HSE06 gives vanadium diantimonide (space group I4/mcm, #140) a lowest zone-centre optic mode frequency (negative when imaginary) of 117.3 cm⁻¹.
PBEsol gives In2Al2N3As (space group Pm, #6) (-1% biaxial strain in the (001) plane) a lowest zone-centre optic mode frequency (negative when imaginary) of 55.84 cm⁻¹.
PET-OMat-S (machine-learned potential) predicts that LuGaSe2 (space group R-3m, #166) has a lowest zone-centre optic mode frequency (negative when imaginary) of 55.38 cm⁻¹.
PBEsol gives Ru2Cu7 (space group Immm, #71) a lowest zone-centre optic mode frequency (negative when imaginary) of 52.24 cm⁻¹.
EAM (force field) predicts that Ti2Al3 (space group P4/m, #83) has a lowest zone-centre optic mode frequency (negative when imaginary) of 123.3 cm⁻¹.
PBEsol predicts that Pt10PbGe (space group P-1, #2) has a lowest zone-centre optic mode frequency (negative when imaginary) of 46.35 cm⁻¹.
r2SCAN predicts that B11 TiCu (+3% biaxial strain in the (110) plane, other dimensions held) has a lowest zone-centre optic mode frequency (negative when imaginary) of 152.1 cm⁻¹.
PBEsol gives Ag10PtAu (space group Fmmm) (+3% biaxial strain in the (100) plane, other dimensions held) a lowest zone-centre optic mode frequency (negative when imaginary) of 40.27 cm⁻¹.